Calculated properties

CaHfSb2 (R-3m) | r2SCAN+rVV10 | B0: 62 GPa
CoNiZnGa (F4̄3m) | r²SCAN | intraband plasma frequency: 4.89 eV | rms band velocity at the Fermi level: 6.27 ×10⁵ m/s | ρλ: 13.2 ×10⁻¹⁶ Ω m²
KMnNpCl6 (P-31c) | r2SCAN+U+rVV10 shifted to the HSE06 gap | refractive index n (λ → ∞): 1.68 | electronic dielectric constant: 2.81 | 589 nm refractive index: 1.70 | Δn (long-wavelength limit): 0.050 | birefringence (λ = 589 nm): 0.058 | Abbe coefficient: 40
C₁₈H₁₃Br₃N₂O (P1̄) | r2SCAN+rVV10 | EFG Vzz (O): -14.5 ×10²¹ V/m² | η of the EFG at O: 0.20 | magnitude of the O quadrupole coupling constant: 9.00 MHz | highest ν_NQR(O): 2.68 MHz